## Sc(NH$_{3}$)Br$_{3}$ (#2), (011) surface plane, 2 H termination above Br
r²SCAN+rVV10 results
directionally averaged tensile surface stress: 0.1 N/m

## cupric selenite (#12)
r²SCAN+rVV10 results
modulus of rigidity: 18.2 GPa
modulus of elasticity in tension: 46.7 GPa
Poisson's ratio: 0.28
theoretical density: 4.60 g/cc
bulk modulus under hydrostatic loading: 28.9 GPa
universal anisotropic index: 3.1

## Ga$_{3}$AlAs$_{2}$Sb$_{2}$ (#160)
GAM results
formation energy per atom: -0.08 eV atom⁻¹

## YZrRhIr (P4mm)
r2SCAN results
formation energy per atom: -0.88 eV atom⁻¹

## Fe$_{3}$GaAs (#187)
r²SCAN+SOC results
arsenic orbital moment m$_{orb}$ for S ∥ a: 0.002 μ_B

## Li2IrSn (F-43m)
r²SCAN+rVV10 results
modulus of rigidity: 37 GPa
modulus of elasticity in tension: 100 GPa

## Y$_{2}$Cu$_{2}$O$_{5}$ (#62), temperature: 600 K
r2SCAN results
Λ$_{median}$ of heat-carrying phonons: 35 nm
median heat-carrier speed: 2.9 km s⁻¹
median relaxation time τ of the heat carriers: 12 ps

## NbBi2 (I4/mcm)
r²SCAN+rVV10 results
⟨V$_{Bader}$⟩(Nb): 17.4 Å³
⟨V$_{Bader}$⟩(Bi): 27.8 Å³

## ordered CaMg$_{0.5}$Zn$_{0.5}$ (#123)
r2SCAN results
interband ε$_{2}$ at 0.5 eV: 69
interband ε$_{2}$ at 0.75 eV: 20
interband ε$_{2}$ at 1 eV: 8.4
interband ε$_{2}$ at 1.25 eV: 5.8
interband ε$_{2}$ at 1.5 eV: 7.6
interband ε$_{2}$ at 2 eV: 8.8

## AgCu$_{3}$O$_{2}$ (#72), temperature: 300
Boltzmann equation in PET-MAD, on a structure that the potential relaxed and DFT didn't results
coherence fraction κ$_{C}$/κ$_{L}$ at 300 K (MLIP, BTE): 20.22 %
fractional four-phonon scattering rate Γ$_{4}$/Γ$_{tot}$ of heat-carrying phonons at 300 K from the Boltzmann transport equation (BTE) using an ML interatomic potential: 19.1 %
phonon mean-free-path at a normalised accumulated thermal conductivity of 0.5 at 300 K (Peierls–Boltzmann equation, ML interatomic potential): 2.8 nm
BTE-calculated a-axis lattice thermal conductivity κ$_{L}$ at T = 300 K using a machine learning potential (MLP): 1.68 W/m-K
lattice thermal conductivity along the b axis at 300 K from the Boltzmann transport equation with a machine-learning potential: 1.60 W/m-K
c-axis lattice thermal conductivity at 300 K from the Boltzmann transport equation with a machine-learned potential: 1.80 W/m-K

## RbNa$_{2}$TcO$_{4}$ (#82)
PET-OMat-S (machine-learned potential) results
cell volume per atom: 17.6 Å³ per atom

## SrZn$_{5}$P$_{4}$ (#164)
SOGGA results
formation energy per atom: -0.34 eV atom⁻¹